Simulation summary

formula & symmetry & theory & energy of formation [eV/atom] \\
\hline
La3C2N2 & C2/m & r²SCAN+rVV10 & -1.0 \\
CsNiS2 & Immm & r²SCAN+rVV10 & -0.8 \\
Na2Hg2O2ICl & Pmma & PBE & -0.9 \\
Ta2O3(SeO4)2 & R-3m & r²SCAN+rVV10 & -1.8 \\
CsNi2Te2 & I4/mmm & r2SCAN & -0.5 \\
Sc2TaNbO8 & I-4 & PBE & -3.1 \\
Nb3AsTeI5 & Pm & r²SCAN+rVV10 & -0.6 \\
Sr2MnPtO6 & Fm-3m & r²SCAN+U & -2.1 \\
Rb2LiAsO4 & Cmc21 & r2SCAN & -1.9 \\
V3Re4Si & Im-3m & r2SCAN & -0.4 \\
Cu2PdWTe4 & P-42m & r2SCAN & -0.2 \\
Na2Ti2Sb2O & I4/mmm & r2SCAN & -1.3 \\
In2GaP2As & I-4m2 & PBEsol & -0.2 \\
BaBiS2I & P212121 & r2SCAN & -1.3 \\
RbBaLaTi3O9 & Cm & PBEsol & -3.1 \\
Ba2NiTiS4 & Fddd & PBE & -1.6 \\